Calculated properties

Q: What does DFT-r2SCAN give for orthorhombic CuLa2Ru (space group Amm2, No. 38)?
A: The Ru–Cu nearest-neighbor distance is 2.71 Å, the La–Cu nearest-neighbor distance is 2.99 Å and the La–Ru nearest-neighbor distance is 2.99 Å.

Task: estimate the r2SCAN+rVV10 result for tetragonal Br2Cs2I2Mg (space group I4/mmm, No. 139).
Answer: Mg–Br nearest-neighbor distance 2.65 Å, Mg–I nearest-neighbor distance 2.90 Å and Cs–Br nearest-neighbor distance 3.54 Å